With r2SCAN meta-GGA, we obtain for Pb2PtF8 (C2/m) a cell volume (22 atoms) of 357.1 Å³ and a volume per atom of 16.23 Å³.

With r2SCAN+rVV10, we obtain for GeC3 (Imm2) a cell volume of 139.7 Å³, a number of atoms in the cell of 16 and a volume per atom of 8.730 Å³.

Calculations on ZrSnPt2Se8 (P2/m, No. 10) with r2SCAN+rVV10 yield a cell volume of 286.0 Å³ and a number of atoms in the cell of 12.

With r2SCAN meta-GGA, we obtain for V3GeC2 (P6_3/mmc, No. 194) a cell volume of 130.1 Å³ and a number of formula units Z of 2.

Calculations on CaAl2Bi2 (P6_3/mmc, No. 194) with DFT (PBEsol) yield a cell volume (10 atoms) of 298.6 Å³.

Calculations on Si2GeO6 (C222, No. 21) with MACE-MPA-0+D3(BJ) (machine-learned potential) yield a cell volume (Z = 2) of 263.6 Å³ and a volume per atom of 14.64 Å³.

Calculations on Na2CdSe2 (P3m1, No. 156) with r2SCAN+rVV10 yield a cell volume of 122.8 Å³ and a number of formula units Z of 1.

With HSE06 hybrid DFT, we obtain for Ba3CaCo2Na2N2 (Fmmm, No. 69) a cell volume of 949.4 Å³ and a number of formula units Z of 4.

Calculations on Zn3SiS2F6 (P-3m1, No. 164) with r2SCAN+D3(BJ) yield a cell volume (Z = 1) of 186.8 Å³ and a volume per atom of 15.57 Å³.

With r2SCAN+U, we obtain for Ni2Ge3O8 (R-3m, No. 166) a cell volume (hexagonal axes) of 421.2 Å³ and a number of atoms in the cell of 39.

Calculations on Li6Cu16Si7 (Fm-3m, No. 225) with r2SCAN meta-GGA yield a cell volume (Z = 4) of 1508 Å³.

With DFT (PBEsol), we obtain for 3C-SiC a cell volume (Z = 4) of 83.14 Å³.

Calculations on AlBAs2 (P-4m2) with PET-OMat-S (machine-learned potential) yield a cell volume (Z = 2) of 147.8 Å³ and a volume per atom of 18.47 Å³.

With BEEF-vdW, we obtain for NbFeCoSi (F-43m, No. 216) a cell volume (Z = 4) of 202.4 Å³.

With r2SCAN+SOC, we obtain for NbAu4 (I4/m, No. 87) a cell volume (Z = 2) of 172.7 Å³.

With HSE06 hybrid DFT, we obtain for Y3CuGeSe7 (P6_3, No. 173) a cell volume (Z = 2) of 558.5 Å³ and a volume per atom of 23.27 Å³.

With DFT (PBE), we obtain for W3Ru2Al3 (Pmm2) a cell volume (8 atoms) of 119.3 Å³ and a volume per atom of 14.91 Å³.

With r2SCAN meta-GGA, we obtain for Ti4CdC2As (P-6m2, No. 187) a cell volume of 113.4 Å³ and a number of atoms in the cell of 8.

Calculations on α-Y2TiO5 with r2SCAN+rVV10 yield a cell volume (32 atoms) of 425.0 Å³.

Calculations on ZrMoZn (R-3m, No. 166) with r2SCAN meta-GGA yield a cell volume (hexagonal axes, 54 atoms) of 948.2 Å³.

With HSE06+D3(BJ), we obtain for Ti4Ta4Se3S (I4mm, No. 107) a cell volume (24 atoms) of 397.5 Å³ and a volume per atom of 16.56 Å³.

Calculations on Ba3FeNb2O9 (P-3m1) with r2SCAN meta-GGA yield a cell volume (15 atoms) of 205.3 Å³.

Calculations on AlB2-type TiB2 (P6/mmm, No. 191) with r2SCANh yield a cell volume of 25.35 Å³ and a number of formula units Z of 1.

Calculations on Cd2HgZnSeTe3 (Pmm2, No. 25) with r2SCAN meta-GGA yield a cell volume (8 atoms) of 254.6 Å³ and a volume per atom of 31.83 Å³.